{"compound": "monoclinic Ca2MgRuO6", "space_group": "P2_1/c", "system": "at T = 600 K", "method": "r²SCAN", "frequency below which heat is carried in 100 nm grains (50%) [cm-1]": 86, "frequency below which heat is carried in 100 nm grains (90%) [cm-1]": 308}
{"compound": "SrIrNi", "space_group": "Imma", "method": "HSE06", "density of states within about 0.2 eV of the Fermi level [states/eV per atom]": 0.452}
{"compound": "In3AlAs4", "space_group": "R3m", "system": "+2.4% uniaxial strain along [11-20]", "method": "SOGGA", "volume [Å³ per atom]": 27}
{"compound": "tetragonal Gd2Ti2O5Te2", "space_group": "I4/mmm", "method": "r2SCAN+rVV10", "quadrupole coupling size (Ti) [MHz]": 15.5, "highest NQR line (Ti) [MHz]": 3.33, "field gradient Vzz (Te) [×10²¹ V/m²]": 8.98, "field gradient's asymmetry (Te)": 0.00}
{"compound": "orthorhombic YPtIn2", "space_group": "Cmcm", "method": "r²SCAN", "elastic constant (C44) [GPa]": 55.2, "elastic constant (C55) [GPa]": 79.6, "elastic constant (C66) [GPa]": 36.3}
{"compound": "Sr4AsNTe", "space_group": "Cmcm", "method": "r2SCAN+rVV10", "electron effective mass [electron masses]": 0.35}
{"compound": "rhombohedral LiPaCS", "space_group": "R-3m", "method": "r²SCAN", "band centre from the valence band top (filled shells, S 3p) [eV]": -3.71}
{"compound": "monoclinic C16H22N8O", "space_group": "C2", "method": "r2SCAN+rVV10 shifted to the HSE06 gap", "refractive index at 589 nm (along b)": 1.57, "refractive index at 589 nm (at 31° from c)": 1.86, "refractive index at 589 nm (at 59° from a)": 1.97}
{"compound": "orthorhombic AuSeBr", "space_group": "Pnma", "method": "r2SCAN+rVV10", "electron effective mass [electron masses]": 0.58}
{"compound": "tetragonal ordered Rb0.5K0.5Au2P", "space_group": "I-4", "method": "evGW0@r2SCAN", "theoretical smallest direct gap [eV]": 0.892}
{"compound": "tetragonal La2Ir4BiSb3", "space_group": "P-4m2", "method": "r²SCAN", "states at the Fermi level per eV per atom of its element (Sb 5p)": 0.33}
{"compound": "beta-YF3-type gadolinium(III) fluoride", "method": "r2SCAN and HSE06", "strongest infrared line [cm-1]": 221, "strongest infrared line's intensity [km/mol]": 330, "total infrared intensity [km/mol]": 1178, "highest polar longitudinal frequency [cm-1]": 496}